First-principles data

Task: estimate the r²SCAN result for CuRhS2 (space group P21/m).
Answer: calculated band gap 0.85 eV

Q: What does r²SCAN give for the (001) facet of Zr5N2 (space group C2/c, No. 15) (top layer Zr, then Zr and N)?
A: The isotropic surface stress f (tensile positive) is 0.9 N/m.

Task: estimate the r²SCAN result for Sc6CoO12 (space group R-3, No. 148).
Answer: mean density of states in a window of roughly ±0.4 eV centred on E_F 0.368 states/eV per atom, spin polarization near E_F -68.17 % and maximum spin magnetic moment on a single atom 1.804 μ_B

Task: estimate the r²SCAN result for Mg3Ag2Zn2Ga4 (space group P-3m1, No. 164).
Answer: Ga 4p orbital occupancy per atom 2.9 and normalized first moment of the occupied Ga 4p projected density of states about E_F -2.82 eV

Q: What does r²SCAN+U give for MnZrO3 (space group R3c, No. 161)?
A: The shear elastic modulus is 75 GPa and the modulus of elasticity in tension is 197 GPa.

Q: What does r²SCAN+rVV10 give for Y6CuSb2 (space group P-62m, No. 189)?
A: The bulk elastic modulus is 64 GPa.

Q: What does r²SCAN with HSE06 band edges give for substitutional N on the O site (NO) in triclinic CaGe2O5 (site 2i at 0.38 0.23 0.07)?
A: The zero-phonon line for electron capture in charge state 0 is 2.61 eV, the Franck–Condon shift for electron capture at charge 0 is 1.23 eV, the average phonon energy ⟨ħω⟩ for electron trapping at a defect of charge 0 is 60 meV, the lower bound on the Huang–Rhys factor S for electron capture in charge state 0 is 20.3, the classical nonradiative multiphonon (NMP) barrier for electron capture in charge state 0 is 0.39 eV and the free-to-bound emission peak (radiative electron capture, initial q = 0) is 1.38 eV.

Q: What does r²SCAN+rVV10 give for a film of MgO(100) on SiO2(001) [I-42d]?
A: The closest atomic contact across the interface is 1.64 angstrom and the interface dipole Δ is -3.58 eV.

Task: estimate the HSE06 + SOC result for electrons in Cu3TaSe2S2 (space group Cmm2).
Answer: 600 K Seebeck coefficient when doped to 1e+18 carriers per cubic centimeter -710 μV K⁻¹, 600 K Seebeck coefficient when doped to 1e+19 carriers per cubic centimeter -512 μV K⁻¹, 600 K Seebeck coefficient when doped to 1e+20 carriers per cubic centimeter -315 μV K⁻¹ and 600 K Seebeck coefficient when doped to 1e+21 carriers per cubic centimeter -125 μV K⁻¹

Task: estimate the r²SCAN result for Ac2H4Se (space group R-3m, No. 166).
Answer: energy above the convex hull 0.0 meV atom⁻¹, cohesive energy 3.86 eV atom⁻¹, mass per unit volume 7.31 g/cm3 and heat of formation with spin-orbit effects included -1.155 eV atom⁻¹

Q: What does r²SCAN give for Li2GaAlO4 (space group Pmn21)?
A: The m*_DOS (electrons) is 0.44 m_0, the N_c at 300 K is 7.3e+18 per cm³, the energy separation between the two lowest conduction bands is 2.78 eV, the effective mass (holes) is 3.1 m_0, the density of states effective mass of holes is 7.1 m_0 and the 300 K effective density of valence-band states N_V is 4.7e+20 per cm³.

Task: estimate the r²SCAN+rVV10 result for GeSbTe3 (space group R3m, No. 160) (+3% biaxial strain in the (0001) plane).
Answer: average volume per atom 31.0 Å3/atom

Task: estimate the r²SCAN result for CaCu4Ga8 (space group I4/mmm).
Answer: unscreened Drude ħω_p 5.52 eV, lowest of the three principal unscreened plasma energies 5.45 eV, lowest plasmon energy 14.44 eV, −ε_1/ε_2 at 633 nm 0.70, solar absorptance α_s (opaque) 26 % and luminous transmittance of a 10 nm thick film 12 %

Q: What does r²SCAN give for SrRhRuO6 (space group P312, No. 149) (at 300 K)?
A: The 100 × F_cubic/F_harmonic at classical thermal displacements is 17, the Γ_4ph as a percentage of Γ_total for heat-carrying phonons is 6 and the coherence contribution to lattice thermal conductivity in percent is 5.

Task: estimate the r²SCAN+rVV10 result for NaBa2La5Zn16Al8 (space group P4/mmm, No. 123).
Answer: heat of formation -0.40 eV atom⁻¹

Task: estimate the HSE result for a Be self-interstitial (Be_i) in BeCN2 (space group I-42d, No. 122).
Answer: ε(2+/+) − E_v 3.31 eV and E_c − ε(2+/+) 2.50 eV

Q: What does r²SCAN give for inverse spinel magnesium orthostannate (space group Imma, No. 74)?
A: The mean net atomic charge of Mg from Bader analysis is 1.75 e, the mean net atomic charge of Sn from Bader analysis is 2.52 e and the mean net atomic charge of O from Bader analysis is -1.50 e.

Q: What does r²SCAN give for GdCmV2O8 (space group I-4m2, No. 119)?
A: The shortest V–O bond length is 1.71 angstrom, the shortest Gd–O bond length is 2.36 angstrom and the Cm–O nearest-neighbor distance is 2.37 angstrom.

Task: estimate the r²SCAN result for Ba2PtIn (space group Amm2, No. 38).
Answer: In 5p orbital occupancy per atom 2.8 and normalized first moment of the occupied In 5p projected density of states about E_F -1.66 eV

Task: estimate the HSE result for a Nb–F defect pair (NbZr–FO) in monoclinic zirconia.
Answer: M_tot (q = +2) 0 μ_B, M_tot (q = +1) 1 μ_B and M_tot (q = 0) 2 μ_B

Q: What does HSE give for Cs3Cu2HgF9 (space group P-3m1, No. 164)?
A: The calculated band gap is 3.00 eV.

Q: What does r²SCAN give for Y7Ni5In6Ge3 (space group P-6)?
A: The resistivity–mean free path product along the worst axis is 117 ×10⁻¹⁶ Ω m².

Task: estimate the r²SCAN result for CaAgAuIn (space group F-43m).
Answer: mean net atomic charge of Ca from Bader analysis 1.38 e, mean net atomic charge of Ag from Bader analysis -0.48 e, mean net atomic charge of Au from Bader analysis -1.12 e and mean net atomic charge of In from Bader analysis 0.22 e

Q: What does r²SCAN+rVV10 give for K2MnSb2Se6 (space group C2/m, No. 12)?
A: The saturation magnetization is 0.13 T and the electron spin polarisation at ε_F is 34 %.